SevenNet-0+D3(BJ) (machine-learned potential) run on Bi3AsO7 in P-1, #2 finished: unit cell volume = 310.9 Å³, number of formula units Z = 2, volume per atom = 14.13 Å³
DFT-PBE run on GaTiO3 in Pm-3m, #221 finished: unit cell volume = 58.20 Å³, number of atoms in the cell = 5
PET-OMat-S (machine-learned potential) run on Ti2TaRh in P4/mmm, #123 finished: unit cell volume (4 atoms) = 64.76 Å³
DFT-PBE run on Pt3In7 in Im-3m, #229 finished: unit cell volume = 887.2 Å³, number of atoms in the cell = 40, volume per atom = 22.18 Å³